First-principles data

KNaFeSi$_4$O$_{10}$ (space group P-1) was studied in r2SCAN+U, where its J$_s$ equals 0.20 T. P63/mmc Mg(0001) on P-3m1 PtSe2(0001) was studied in r2SCAN+rVV10, where its work per unit area to separate the interface into two free surfaces equals 0.774 J m⁻², its shortest interatomic distance across the interface equals 2.65 Å and its Φ(Mg) − Φ(PtSe$_2$) equals -1.08 eV. Within DFT (PBEsol), VPt$_5$ (space group Cmmm) is found to have a longitudinal sound velocity v$_l$ (polycrystalline) of 4.666 km/s, a polycrystalline transverse sound velocity of 2.350 km/s and a θ$_D$^el of 320.9 K. Within r2SCAN meta-GGA, Ag$_2$NaInBr$_4$ (space group P2/m) (remark: without LO-TO splitting) is found to have a top zone-centre optical mode of 129 cm⁻¹. Within r2SCAN+rVV10, cubic TbTe(100) deposited on hexagonal SrAgP(10-14) (remark: this method failed a lab check: work of separation) is found to have a work per unit area to separate the interface into two free surfaces of 0.896 J m⁻². FePa$_2$GeO$_8$ (space group Cmmm) was studied in r2SCAN+U, where its m$_e$* equals 6.70 m_e. SrLa$_2$B$_{18}$ (space group P4/mmm) was studied in r2SCAN meta-GGA, where its B–B nearest-neighbor distance equals 1.67 Å, its shortest La–B distance equals 3.04 Å and its shortest Sr–B distance equals 3.06 Å. TlFeNpO$_6$ (space group P-31c) was studied in r2SCAN+U, where its V$_{zz}$(Tl) equals -10.1 ×10²¹ V/m², its Tl quadrupolar asymmetry parameter η$_Q$ equals 0.10, its V$_{zz}$(Fe) equals 2.00 ×10²¹ V/m², its Fe quadrupolar asymmetry parameter η$_Q$ equals 0.08, its V$_{zz}$(O) equals 6.59 ×10²¹ V/m² and its O quadrupolar asymmetry parameter η$_Q$ equals 0.92. Ti$_2$CuAu$_2$ (space group C2/m) was studied in r2SCAN meta-GGA, where its V$_{zz}$(Cu) equals -0.39 ×10²¹ V/m², its absolute value of eQV_zz/h at the copper nucleus equals 2.06 MHz and its maximum copper nuclear quadrupole resonance (NQR) frequency equals 1.05 MHz. Ba$_4$AmIr$_3$O$_{12}$ (space group C2/m) was studied in HSE06 hybrid DFT, where its calculated lowest direct bandgap equals 0.35 eV. BaSeF$_6$ (space group R-3m) was studied in r2SCAN meta-GGA, where its V$_{zz}$(F) equals 13.0 ×10²¹ V/m² and its F quadrupolar asymmetry parameter η$_Q$ equals 0.27. Within r2SCAN meta-GGA, AgBi2Se3F (space group P21/m) is found to have a m$_e$* of 0.24 m_e. SrAuBi3 (space group Pmn21) was studied in r2SCAN+rVV10, where its imaginary part of the interband dielectric function at 0.5 eV equals 50, its imaginary part of the interband dielectric function at 0.75 eV equals 33, its imaginary part of the interband dielectric function at 1 eV equals 32, its imaginary part of the interband dielectric function at 1.25 eV equals 34, its imaginary part of the interband dielectric function at 1.5 eV equals 22 and its imaginary part of the interband dielectric function at 2 eV equals 20. K$_4$CaNp$_3$O$_{12}$ (space group Im-3m) was studied in r2SCAN meta-GGA, where its convex hull distance ΔE$_{hull}$ equals 0.0 meV per atom, its cohesive energy E$_c$ equals 5.55 eV/atom, its theoretical density equals 5.87 g/cm3 and its heat of formation with spin-orbit effects included equals -2.954 eV/atom. ordered ZnSe$_{0.875}$S$_{0.125}$ (space group F-43m) was studied in r2SCAN meta-GGA, where its stiffness coefficient c$_{11}$ equals 91.8 GPa, its stiffness coefficient c$_{12}$ equals 53.9 GPa and its stiffness coefficient c$_{44}$ equals 42.3 GPa. Within rVV10, SnI2 (space group P3m1) is found to have a volume of 41.3 Å3/atom. Within r2SCAN+U, CaCuW$_2$O$_8$ (space group P-1) is found to have a convex hull distance ΔE$_{hull}$ of 36 meV per atom and a theoretical density of 6.59 g/cm3. Within r2SCAN meta-GGA, carlfriesite (CaTe$_3$O$_8$) is found to have a calculated E$_g$ of 2.92 eV. Ti$_5$W (space group P-62m) was studied in r2SCAN meta-GGA, where its imaginary part of the interband dielectric function at 3 eV equals 17 and its imaginary part of the interband dielectric function at 5 eV equals 9.2. Hf$_4$GaGe (space group I422) was studied in r2SCAN meta-GGA, where its shear modulus μ equals 91.3 GPa, its Young's modulus equals 223 GPa, its ν equals 0.22, its theoretical density equals 12.2 g/cm3, its B equals 134 GPa and its universal anisotropy factor A$_U$ equals 0.12. Sc5Ti2B8C2H2 (space group R-3m) was studied in r2SCAN, for its lowest face, where its γ$_s$ equals 0.48 J m⁻² and its electron work function equals 4.34 eV. Within r2SCAN meta-GGA, Cu2AgGa2 (space group Cmmm) is found to have a mean net atomic charge of Cu from Bader analysis of -0.12 e, a mean net atomic charge of Ag from Bader analysis of -0.12 e and a mean net atomic charge of Ga from Bader analysis of 0.18 e. Ni$_2$Ir (space group C2/m) was studied in r2SCAN + SOC, where its magnetocrystalline anisotropy K equals 5.37 MJ/m³, its E$_{MAE}$ equals 0.40 meV per magnetic atom, its dimensionless magnetic hardness (κ) equals 3.78, its BH_max limit equals 94 kJ/m³ and its μ₀M_spin equals 0.69 T. Ra$_2$PtH$_4$ (space group I4/mmm) was studied in r2SCAN meta-GGA, where its mean net atomic charge of Ra from Bader analysis equals 1.46 e, its mean net atomic charge of Pt from Bader analysis equals -0.78 e and its mean net atomic charge of H from Bader analysis equals -0.54 e. Within the study of adsorption in HSE06+D4 (starting from r2SCAN+rVV10's structures), the (102) AgZn$_2$InTe$_4$ surface (space group I-42m) (slab: large) is found to have an adsorption energy E$_{ads}$ of CO calculated using HSE06 with the D4 dispersion correction of -0.33 eV. Ni5ZnAl2 (space group Cmmm) was studied in DFT (PBEsol), where its volume equals 11.2 Å3/atom. CsRbMnF5 (space group Pmmm) was studied in r2SCAN+U shifted to the HSE06 gap, where its direct absorption onset at α = 1 μm⁻¹ equals 6.50 eV, its calculated absorption onset energy minus bandgap equals 2.39 eV, its direct absorption onset at α = 10 μm⁻¹ equals 6.90 eV, its α at 589 nm (direct transitions only) equals 0.00 per μm and its η$_{max}$ of an ideal 0.5 μm thick solar cell (direct transitions only) equals 0.0 %. Within optB86b-vdW, ordered Hf$_{0.25}$Zr$_{0.25}$Ti$_{0.5}$TaGe (space group Amm2) (under 4 GPa pressure) is found to have a near-Fermi-level density of states (DOS, window half-width ≈ 0.4 eV) of 0.558 states/eV per atom. Al on Ti's site in SrTiSiO5 (space group C2/c) was studied in r2SCAN with HSE06 band edges, where its PL band width W(300 K) for electron capture by the 0 state equals 0.82 eV. K2NiZr2F12·6H2O (space group P21/c) was studied in r2SCAN+U shifted to the HSE06 gap, where its direct absorption onset at α = 1 μm⁻¹ equals 7.40 eV, its calculated absorption onset energy minus bandgap equals 0.87 eV, its direct absorption onset at α = 10 μm⁻¹ equals 7.52 eV, its α at 589 nm (direct transitions only) equals 0.00 per μm and its η$_{max}$ of an ideal 0.5 μm thick solar cell (direct transitions only) equals 0.0 %. Within r2SCAN meta-GGA, LaZrO2 (space group P-3m1) is found to have a theoretical density of 6.50 g/cm3, an E$_{hull}$ (compound itself excluded from the hull) of 297 meV per atom, a cohesive energy E$_c$ of 6.58 eV/atom and a Fermi-level density of states of 0.18 per eV per atom. Li$_2$TlCrF$_6$ (space group C2/c) was studied in r2SCAN+U, where its J$_s$ equals 0.27 T.